Computed values

compound	symmetry	functional	remark	bulk over shear modulus	longitudinal sound speed [km/s]	transverse sound speed [km/s]	mean sound speed [km/s]	Debye temperature [K]	minimum lattice thermal conductivity [W/(m K)]
Cu3O4	No. 72	DFT (r2SCAN)	metallic, and in good metals electrons carry most of the heat	1.91	5.20	2.89	3.22	435	1.3
CaAg2AlS4	No. 121	DFT (r2SCAN)	metallic, and in good metals electrons carry most of the heat	3.20	4.53	2.13	2.39	259	0.65